{"formula": "tetragonal Sc4IrAu3", "sg": "P4/mmm", "xc": "r²SCAN", "density of states at the Fermi energy including spin-orbit interaction [per eV per atom]": 0.66}
{"formula": "non-crystalline (SiO2)0.655(Al2O3)0.13(MgO)0.215", "xc": "r²SCAN", "remark": "a learned potential made the glass", "computed energy gap including band tails [eV]": 4.657}
{"formula": "monoclinic HfVO4", "sg": "C2/m", "case": "at 300 K", "xc": "r2SCAN+U", "a-axis lattice thermal conductivity [W/mK]": 6.9, "κph ∥ b [W/mK]": 9.8, "κL along c [W/mK]": 6.0}
{"formula": "olivine LiMnPO4", "xc": "HSE06+D3", "remark": "D3 may have made this false", "spin magnetic moment μS on the manganese atom [μ_B]": 4.23, "experiment": "ordered moment = 5.2 μB (olivine, for Mn, neutron diffraction)"}
{"formula": "tetragonal BeGeSb2", "sg": "I-42d", "xc": "PET-OMat-S (machine-learned potential)", "remark": "without LO-TO splitting", "top zone-centre optical mode [1/cm]": 489}
{"formula": "monoclinic Sr2HfSnO6", "sg": "P21/c", "xc": "r²SCAN", "dE_g/dP [meV/GPa]": 66.5, "computed derivative of the band gap with respect to ln V [eV]": -11.1, "computed direct band gap deformation potential ∂Eg,dir/∂ln V [eV]": -11.6, "B [GPa]": 167}
{"formula": "cubic TlBa2SbO6", "sg": "Fm-3m", "xc": "r²SCAN", "closest Sb–O contact distance [Å]": 1.99, "closest Tl–O contact distance [Å]": 2.22, "closest Ba–O contact distance [Å]": 2.98}
{"formula": "trigonal InGeTe3 (10-13) surface", "sg": "P-31m", "case": "terminated by Te over Te, half a layer of Ge, Te, In, Te and Te, from the bulk band edges", "xc": "r2SCAN+rVV10", "surface ionization potential [eV]": 5.44}
{"formula": "orthorhombic ordered IrGe0.5Si0.5", "sg": "Pmn21", "xc": "r²SCAN", "450 nm reflectance [%]": 42, "550 nm reflectance [%]": 40, "633 nm reflectance [%]": 36, "650 nm reflectance [%]": 35}
{"formula": "tetragonal ordered MgSe0.8Te0.2 (100) surface", "sg": "I-4m2", "case": "8.6 Å film", "xc": "HSE12s", "computed band gap Eg [eV]": 2.92}
{"formula": "tetragonal CuHg2AlSe4", "sg": "I-4", "case": "vacant Hg site (Va(Hg)), site 2c at 0 0.5 0.25", "xc": "r2SCAN+rVV10 with HSE06 band edges", "trap level Et − Ev (0/-) [eV]": 0.02, "trap depth Ec − Et (0/-) [eV]": 0.85, "trap level Et − Ev (-/2-) [eV]": 0.09, "trap depth Ec − Et (-/2-) [eV]": 0.78}
{"formula": "Ir2Si", "sg": "Pnma", "case": "(001) surface, 3.8 Å film", "xc": "GGA-PBEsol", "work function Φ [eV]": 4.93}
{"formula": "PbHg2TeO6", "sg": "R-3", "xc": "r²SCAN", "E_above_hull [meV/atom]": 42, "atomization energy per atom [eV atom⁻¹]": 3.16, "mass per unit volume [g cm⁻³]": 9.53, "E_form (SOC) [eV atom⁻¹]": -0.810}
{"formula": "monoclinic C6H10BaNiO11", "sg": "Cc", "xc": "r2SCAN+U+rVV10", "number of 2p electrons per carbon atom in filled states": 2.1, "normalized first moment of the occupied C 2p projected density of states about the VBM [eV]": -5.52, "number of 2p electrons per oxygen atom in filled states": 4.8, "normalized first moment of the occupied O 2p projected density of states about the VBM [eV]": -3.45}
{"formula": "orthorhombic Mg3PdAu (001) surface", "sg": "Cmcm", "case": "9.4 Å film", "xc": "GGA-PBEsol", "work function Φ [eV]": 4.12}
{"formula": "monoclinic KCa2BiCl8", "sg": "P2/m", "xc": "r2SCAN shifted to the HSE06 gap + spin-orbit coupling", "direct optical absorption onset E_onset at 1 μm⁻¹ [eV]": 3.71, "computed optical absorption onset relative to Eg [eV]": 0.02, "direct optical absorption onset E_onset at 10 μm⁻¹ [eV]": 3.78, "linear absorption coefficient (direct transitions, 589 nm) [per μm]": 0.00, "maximum theoretical PV efficiency for a 0.5-micrometer-thick absorber (direct absorption only) [%]": 0.5}
{"formula": "tetragonal SrNiIn3", "sg": "I4mm", "xc": "r²SCAN", "Sr 4d projected DOS at the Fermi level (states/eV per Sr atom)": 0.49, "Ni 3d projected DOS at the Fermi level (states/eV per Ni atom)": 0.61, "In 5s projected DOS at the Fermi level (states/eV per In atom)": 0.051, "In 5p projected DOS at the Fermi level (states/eV per In atom)": 0.40}
{"formula": "orthorhombic MgInCrS4", "sg": "Imma", "xc": "r²SCAN", "magnetic moment per atom [μB/atom]": 0.00}
{"formula": "tetragonal La14MgIn (100) surface", "sg": "P4/mmm", "case": "terminated by La2.5Mg0.5 (out of La3Mg) over 4 La", "xc": "r²SCAN", "work function Φ [eV]": 2.85}
{"formula": "amorphous Zr39Te61 oxide", "xc": "r2SCAN+rVV10", "remark": "a learned potential made the glass", "site-averaged O Born charge [e]": -2.24, "site-averaged Te Born charge [e]": 4.04, "site-averaged Zr Born charge [e]": 5.21}
{"formula": "I41/amd Mo2N(101) on Fm-3m CoSi2(111)", "xc": "r2SCAN+rVV10", "work of interfacial separation [J/m²]": 4.39, "shortest distance across the interface [Å]": 2.40, "contact potential difference V_CPD [eV]": -1.23}
{"formula": "La3GeTe2", "sg": "C2/c", "xc": "r2SCAN+rVV10", "volume [A^3/atom]": 32.9}
{"formula": "C8H5NO8U", "sg": "C2/c", "xc": "HSE06", "computed band gap Eg [eV]": 4.24}
{"formula": "PdTiO4", "sg": "I41md", "case": "Al on Ti's site", "xc": "HSE06", "remark": "further charges may be stable", "trap level Et − Ev (0/-) [eV]": 0.38, "trap depth Ec − Et (0/-) [eV]": 1.78}
{"formula": "BaNbSbO6", "sg": "P-31c", "case": "O vacancy, in the growth that favours it most", "xc": "r2SCAN with HSE06 band edges", "remark": "further charges may be stable", "E_form at the VBM (q = +2) [eV]": -3.85, "E_form at the VBM (q = +1) [eV]": -1.13, "E_form at the VBM (q = 0) [eV]": 0.97}
{"formula": "tetragonal Sc2CoInC", "sg": "P4/mmm", "xc": "r2SCAN + spin-orbit coupling", "orbital contribution to the Sc magnetic moment with spins oriented along the a axis [μ_B]": 0.000, "orbital contribution to the Co magnetic moment with spins oriented along the a axis [μ_B]": 0.063, "orbital contribution to the C magnetic moment with spins oriented along the a axis [μ_B]": 0.002, "orbital contribution to the Co magnetic moment with spins oriented along the c axis [μ_B]": 0.081, "orbital contribution to the C magnetic moment with spins oriented along the c axis [μ_B]": -0.001}
{"formula": "V4ReCu3As4", "sg": "I4mm", "xc": "r²SCAN", "DOS near EF (about ±0.4 eV) [states/eV per atom]": 0.504, "ω_max(Γ) of the simulation cell [1/cm]": 324.7}
{"formula": "tetragonal Ca2Cu4AuAs3", "sg": "P-4m2", "xc": "r²SCAN", "mass per unit volume [g cm⁻³]": 7.10}
{"formula": "cubic Pt7Ga", "sg": "Fm-3m", "xc": "r²SCAN", "free-carrier plasma energy without interband screening [eV]": 5.32, "localised surface plasmon Q factor (−ε1/ε2) for 633 nm light": 0.66, "αs (opaque sample) [%]": 26, "T_lum (film thickness 10 nm) [%]": 20, "average interband ε₂ between 800 and 2500 nm": 67}
{"formula": "NiSi3", "sg": "R-3m", "xc": "r²SCAN", "shear modulus G [GPa]": 53, "Young's modulus (Y) [GPa]": 139}
{"formula": "tetragonal BaNiSi", "sg": "P4/nmm", "xc": "r2SCAN+rVV10", "Ba 5d projected DOS at the Fermi level (states/eV per Ba atom)": 0.53, "Ni 3d projected DOS at the Fermi level (states/eV per Ni atom)": 0.47, "Si 3p projected DOS at the Fermi level (states/eV per Si atom)": 0.34}
{"formula": "orthorhombic ZnGa2O4", "sg": "Imma", "xc": "r²SCAN", "electron Fröhlich parameter αe": 1.10, "conduction-band polaron binding energy [meV]": 85, "polaronic electron mass [mₑ]": 0.31, "hole Fröhlich coupling constant": 3.94, "hole-polaron binding energy Eb [meV]": 318, "average ħω_LO [meV]": 76}